Computed values

Calculations on S1 Sc1 Se1 [#4] with DFT (r2SCAN) yield a principal component of the electric field gradient at the scandium site of 1.62 ×10²¹ V/m², an asymmetry parameter of the electric field gradient at Sc of 0.66, a size of the Sc NMR quadrupolar coupling C<sub>Q</sub> of 8.62 MHz, a highest nuclear quadrupole resonance frequency of scandium of 1.76 MHz, a principal component of the electric field gradient at the selenium site of 46.1 ×10²¹ V/m² and an asymmetry parameter of the electric field gradient at Se of 0.14.

Calculations on Co1 Cr1 V4 [#123] with DFT (r2SCAN) yield a μ_Cr of 1.07 μ_B and a μ_Co of 1.43 μ_B.

With r2SCAN with HSE06 band edges, we obtain for H<sub>i</sub> in Ca1 Hf1 O7 Ti2 [#2] (growth conditions giving the lowest defect formation energy) (remark: further charges may be stable) an E<sub>form</sub> at the VBM (q = +1) of -1.99 eV and an E<sub>form</sub> at the VBM (q = -1) of 5.72 eV.

Calculations on a (100)-oriented slab of Cu1 Ni1 O2 (roughly 7 angstroms thick, using the ordered phase's crystallographic axes, outermost copper atoms replaced by lithium) with DFT (r2SCAN) (remark: doubtful) yield a density of electronic states g(E) within roughly 0.2 eV on either side of the Fermi level of 0.287 states/eV per atom, a degree of spin polarisation around E<sub>F</sub> of -97.51 % and a maximum site-projected spin moment of 0.998 μ_B.

With DFT (r2SCAN), we obtain for Hf4 N1 S5 [#12] a formation energy per atom of -1.73 eV/atom.

Calculations on the (001) face of melilite-type Ba<sub>2</sub>MgGe<sub>2</sub>O<sub>7</sub> (2 Ba termination above 2 O) with DFT (r2SCAN) yield a displacement of surface barium atoms away from the middle of the slab of -0.38 Å.

Calculations on As1 Ba1 F1 Mg1 [#129] with DFT (r2SCAN) yield an average volume per atom of 23.2 Å³ per atom.

With r2SCAN + SOC, we obtain for p-type transport in Ca1 F4 H2 [#70] (remark: The holes are so heavy that they may hop rather than move in bands, which the calculation assumes) a thermoelectric power at 600 K and a carrier density of 1e+18 cm⁻³ of 847 μV K⁻¹, a thermoelectric power at 600 K and a carrier density of 1e+19 cm⁻³ of 649 μV K⁻¹, a thermoelectric power at 600 K and a carrier density of 1e+20 cm⁻³ of 451 μV K⁻¹ and a thermoelectric power at 600 K and a carrier density of 1e+21 cm⁻³ of 260 μV K⁻¹.

Calculations on amorphous Si<sub>45</sub>N<sub>15</sub>H<sub>40</sub> (at.%, mass density 2.065 g cm⁻³) with r2SCAN+rVV10 (remark: a learned potential made the glass) yield a harmonic heat capacity at 100 K of 0.291 kJ/(kg K), a harmonic heat capacity at 150 K of 0.468 kJ/(kg K), a harmonic heat capacity at 200 K of 0.629 kJ/(kg K), a harmonic heat capacity at 250 K of 0.768 kJ/(kg K), a harmonic heat capacity at 300 K of 0.884 kJ/(kg K) and a harmonic heat capacity at 400 K of 1.06 kJ/(kg K).

Calculations on Ga1 In1 La1 Mg2 [#107] with DFT (r2SCAN) yield a N(E<sub>F</sub>) of 0.31 per eV per atom.

With DFT (r2SCAN), we obtain for the (001) face of Cu2 Ga1 In1 S4 [#121] an adsorption energy of intact CH<sub>4</sub> (r²SCAN) of -0.07 eV.

With DFT (r2SCAN), we obtain for Cr2 Ni1 S4 [#12] a size of the Cr NMR quadrupolar coupling C<sub>Q</sub> of 4.33 MHz and a highest nuclear quadrupole resonance frequency of chromium of 2.18 MHz.